formula, space group, case, method, result
HgAg₂SI₂ (100) surface, #36, 6.8 Å film, HSE06 hybrid DFT, E_vac − E_CBM 3.94 eV
Ag2TlGaSSe3, P1, -, DFT (PBEsol), theoretical VBM–CBM gap 0.00 eV